Simulation summary

## Rb$_{2}$TlInH$_{4}$ (Pmc2$_{1}$)
HSE06 results
E$_{form}$: -0.11 eV/atom

## Li8SiAs (P-3m1)
PBE results
E$_{form}$: -0.39 eV/atom

## Sr4Pt4GeP3 (P21)
r²SCAN results
E$_{form}$: -1.19 eV/atom

## Pd$_{7}$Pb (P4/mmm)
PBE results
E$_{form}$: -0.12 eV/atom

## K$_{2}$MoAs$_{2}$ (R-3)
r²SCAN results
E$_{form}$: -0.28 eV/atom

## Co2NbGa (Fm-3m)
r²SCAN results
E$_{form}$: -0.34 eV/atom

## Rb$_{2}$YbF$_{4}$ (Cmce)
r²SCAN results
E$_{form}$: -3.37 eV/atom

## ZrTa$_{3}$C$_{4}$ (Pmmm)
PBEsol results
E$_{form}$: -0.75 eV/atom

## SrGaGeH (P3m1)
r²SCAN results
E$_{form}$: -0.59 eV/atom

## NaLiMnS$_{2}$ (P3m1)
r²SCAN results
E$_{form}$: -1.33 eV/atom

## C15 ScAl$_{2}$ (Fd-3m)
SevenNet-l3i5 (machine-learned potential) results
E$_{form}$: -0.51 eV/atom
observed: formation enthalpy = -141.6 kJ/mol, or -0.4892 eV/atom (reaction calorimetry)

## Ti2B2C (R-3m)
r²SCAN results
E$_{form}$: -1.05 eV/atom